Computed values

According to HSE06+BSE, Xe in Im-3m (+2.4% shear strain between [001] and [110]) has a binding energy of the lowest direct exciton of 1.594 eV, an energy of the lowest bright exciton of 5.759 eV and a refractive index at 589 nm with excitons of 1.596. Experiment gives unstrained Xe (solid, Fm-3m) an exciton binding energy of 1 eV (single crystal, n=1 Frenkel exciton) and a refractive index of 1.49 (40 K).

At the r2SCAN level, In3PAsSb in C2221, #20 shows a density of 5.357 g/cm³, a mean distance to the nearest neighbour of 2.627 Å, a lattice constant a of 6.199 Å, a lattice constant b of 18.48 Å, a lattice constant c of 6.191 Å and a mean distance from the In site to its 4 nearest neighbours of 2.682 Å.

According to HSE06 + spin-orbit coupling, electrons as charge carriers in Y2AgCuO4 in P-6m2, #187 has a Seebeck coefficient at 300 K (doping 1e+18 per cm³) of -486 μV/K, a Seebeck coefficient at 300 K (doping 1e+19 per cm³) of -290 μV/K, a Seebeck coefficient at 300 K (doping 1e+20 per cm³) of -117 μV/K and a Seebeck coefficient at 300 K (doping 1e+21 per cm³) of -35 μV/K.

According to r2SCAN, Ba6SnNb4O18 in R-3m, #166 has a theoretical band gap of 3.77 eV.

According to r2SCAN, Rh14IrCu in Amm2 has a mean Bader charge (Rh) of -0.01 e, a mean Bader charge (Ir) of -0.22 e and a mean Bader charge (Cu) of 0.30 e.

According to r2SCAN, Co2Si-type dinickel germanide has a colour CIELAB (L*) of 77, a colour CIELAB (a*) of -2, a colour CIELAB (b*) of 7 and a colour CIELAB (C*) of 7.

According to r2SCAN, AgZnIn3 in P21/m has an electrons per atom (filled shells, In 5p) of 2.1 and a band centre from the Fermi level (filled shells, In 5p) of -3.36 eV.

According to r2SCAN, a Fe3Ni4Al(1 1 6) slab in I4/mmm, #139 has a surface energy of 2.31 J/m2.

According to HSE06 + spin-orbit coupling, electrons as charge carriers in Sr(H2PO2)2 (strontium phosphinate) in C2/c, #15 has a Seebeck coefficient at 900 K (doping 1e+18 per cm³) of -768 μV/K, a Seebeck coefficient at 900 K (doping 1e+19 per cm³) of -569 μV/K, a Seebeck coefficient at 900 K (doping 1e+20 per cm³) of -372 μV/K and a Seebeck coefficient at 900 K (doping 1e+21 per cm³) of -179 μV/K.

According to r2SCAN with HSE06 band edges, a Sb/β-Ga2O3(001) stack (remark: this method failed its lab check) has an electron barrier of 0.79 eV and a hole barrier of 3.40 eV.

At the r2SCAN+rVV10 level, rhombohedral LaCuO3(10-14) on top of tetragonal AlInP2(112) [zincblende (110)] (remark: this method failed a lab check: work of separation) shows a work of separation of 2.82 J/m².

According to r2SCAN+rVV10, C4H5EuN2O7S in P21/c has a bulk modulus of 37 GPa.